formula, symmetry, theory, result
tetragonal palladium silicide (Pd6Si), No. 123, PET-OMat-S (machine-learned potential), cell volume 108.0 Å³; number of formula units Z 1
K4SnO4, P-1, r2SCAN, cell volume 360.4 Å³; number of formula units Z 2
Ba2Fe2Rh2BiAs3, C2, PBEsol, cell volume (20 atoms) 424.2 Å³; volume per atom 21.21 Å³
monoclinic Ni-Sn-Bi compound Ni3Sn2Bi2, No. 8, PET-OMat-S (machine-learned potential), cell volume 276.5 Å³; number of formula units Z 2
monoclinic Ti2MoSiGe5, No. 5, HSE06, unit cell volume 270.0 Å³; number of atoms in the cell 18; volume per atom 15.00 Å³
orthorhombic actinium manganese oxide (AcMnO3), No. 74, r2SCAN+U, cell volume 252.0 Å³; number of formula units Z 4
cubic strontium gold antimonide (Sr2AuSb), No. 225, PBEsol+D3, unit cell volume (16 atoms) 463.6 Å³
TaIr, Pmma, MACE-MPA-0 (machine-learned potential), volume of the unit cell 193.8 Å³; number of atoms in the cell 12
La3CoBi, Cmmm, r2SCAN+rVV10, unit cell volume (20 atoms) 581.6 Å³; volume per atom 29.08 Å³
rhombohedral ordered Ga0.2Sc0.8N, No. 166, PBE, unit cell volume (hexagonal axes) 333.8 Å³; number of atoms in the cell 30
Zr4C3Cl2, P-3m1, r2SCAN, cell volume 146.8 Å³; number of atoms in the cell 9; volume per atom 16.31 Å³
cubic scandium zinc nitride (Sc3Zn3N), No. 227, r2SCAN, unit cell volume 1726 Å³; number of atoms in the cell 112
monoclinic Sc2GeSiO7, No. 8, PBE, unit cell volume (22 atoms) 271.1 Å³
δ-hafnium mononitride, -, vdW-DF3-opt2, volume of the unit cell 92.48 Å³; number of formula units Z 4
monoclinic zirconium niobium nitride (ZrNb2N3), No. 12, PBEsol, volume of the unit cell 261.6 Å³; number of formula units Z 4
rhombohedral Ba-Mg-Al compound Ba2Mg3Al, No. 166, HSEsol, "unit cell volume (hexagonal axes, 18 atoms) 554.8 Å³"